Crystal, Space group, Method, Free path beyond which half of the heat is carried at 300 K by the Boltzmann equation in HSE06 [nm], Share of the heat-carrying phonons' scattering that is by four-phonon collisions at 300 K by the Boltzmann equation in HSE06 [%]
AgIn3As2Te2, P-4m2, hybrid DFT (HSE06), 37.3, 23.5
CuGeAsSe, R3m, hybrid DFT (HSE06), 143.5, 13.4